First-principles data

Crystal  Theory  Remark  Result
WSi2(001)/PtS(101)  r2SCAN+rVV10  this method failed a lab check: work of separation  work of separation 2.50 J/m^2
ferroelectric orthorhombic HfO2(100)/Si2N2O(110)  r2SCAN+rVV10  -  work of separation 2.84 J/m^2; closest atomic contact across the interface 1.66 Å; interfacial dipole -0.52 eV
Sn(100) on V2C(111) (ζ-Fe2N structure)  r2SCAN+rVV10  -  work of separation 2.47 J/m^2; work of adhesion W_ad (at most 2γ_metal) 1.19 J/m^2; equilibrium wetting angle θ_eq 0 degrees; interfacial distance 1.63 Å
Pm-3m Ca3SnO(110) on Pm-3m Ca3BiN(110)  r2SCAN+rVV10  -  work of separation 2.20 J/m^2; closest atomic contact across the interface 2.38 Å; interfacial dipole 0.496 eV
P63/mmc Cr2AlC(0001) on Fm-3m Pd(111)  r2SCAN+rVV10  -  work of separation 5.82 J/m^2; closest atomic contact across the interface 2.53 Å; contact potential difference Φ(Cr2AlC) − Φ(Pd) -0.850 eV
Al(111)/Pt6Si5(001)  r2SCAN+rVV10  -  work of separation 2.88 J/m^2; closest atomic contact across the interface 2.42 Å; contact potential difference Φ(Al) − Φ(Pt6Si5) -1.08 eV
I41/amd BaCu2O2(100) on R-3 MgPSe3(0001)  r2SCAN+rVV10  -  work of separation 0.49 J/m^2; closest atomic contact across the interface 2.32 Å; interfacial dipole -1.74 eV
Hf2Te(001)/HfS2(0001)  r2SCAN+rVV10  this method failed a lab check: work of separation  work of separation 0.77 J/m^2
SrPd2(100)/Cu6Sn5(001)  r2SCAN+rVV10  -  work of separation 2.36 J/m^2; closest atomic contact across the interface 2.43 Å; contact potential difference Φ(SrPd2) − Φ(Cu6Sn5) -0.630 eV
Fd-3m Ge(110) on I-42d ZnSiAs2(110)  r2SCAN+rVV10  -  work of separation 2.11 J/m^2; minimum atom–atom separation across the interface 2.37 Å; interfacial dipole 0.13 eV
P42/mnm IrO2(100) on I41/amd TiO2(101)  r2SCAN+rVV10  this method failed a lab check: work of separation  work of separation 1.11 J/m^2
AgI(110)/ScAuSn(110)  r2SCAN+rVV10  -  work of separation 1.25 J/m^2; closest atomic contact across the interface 2.75 Å; interfacial dipole 0.161 eV
Pm-3m YPt3(100) on Cmcm TiSi2(010)  r2SCAN+rVV10  -  work of separation 4.55 J/m^2; closest atomic contact across the interface 2.36 Å; contact potential difference Φ(YPt3) − Φ(TiSi2) 0.79 eV
BaS3(100)/GaAs(111)B  r2SCAN+rVV10  -  work of separation 1.29 J/m^2; closest atomic contact across the interface 2.20 Å; interfacial dipole -0.217 eV
SrAl4O7(001)/LuNiSb(110)  r2SCAN+rVV10  -  work of separation 1.89 J/m^2; closest atomic contact across the interface 2.14 Å; interfacial dipole -0.45 eV
P312 SrGeTeO6(0001) on R-3 ZnTiO3(0001)  r2SCAN+rVV10  -  work of separation 1.17 J/m^2; closest atomic contact across the interface 1.95 Å; interfacial dipole -2.89 eV
Zr(10-10)/Ti5Si3(10-10), coincidence cell 3  r2SCAN+rVV10  -  work of separation 3.73 J/m^2; closest atomic contact across the interface 2.57 Å; contact potential difference Φ(Zr) − Φ(Ti5Si3) 0.124 eV
cubic TaN(100)/PrMg2(111), coincidence cell 2  r2SCAN+rVV10  -  work of separation 2.18 J/m^2; closest atomic contact across the interface 2.24 Å; contact potential difference Φ(TaN) − Φ(PrMg2) -0.229 eV
TaTe4(100)/NaCl(110)  r2SCAN+rVV10  this method failed a lab check: work of separation  work of separation 0.215 J/m^2
W2C(010)/TbMg(110), coincidence cell 2  r2SCAN+rVV10  -  work of separation 3.86 J/m^2; closest atomic contact across the interface 2.32 Å
Pm-3m TbMg(100) on P4/nmm BaHCl(001)  r2SCAN+rVV10  this method failed a lab check: work of separation  work of separation 0.57 J/m^2
In4Sn3O12(01-1)/SnSe(111) (Cmcm)  r2SCAN+rVV10  -  work of separation 0.77 J/m^2; closest atomic contact across the interface 2.18 Å; interfacial dipole 0.40 eV
CrB(111)/BaCu2S2(100), coincidence cell 2  r2SCAN+rVV10  this method failed a lab check: work of separation  work of separation 2.01 J/m^2
YCuS2(100)/CuPN2(110)  r2SCAN+rVV10  -  work of separation 1.47 J/m^2; closest atomic contact across the interface 2.12 Å; interfacial dipole 0.29 eV